Calculated properties

When LiTaIrGa [#216] is calculated with r2SCAN, the volume of the conventional unit cell (16 atoms) is 229.3 Å³.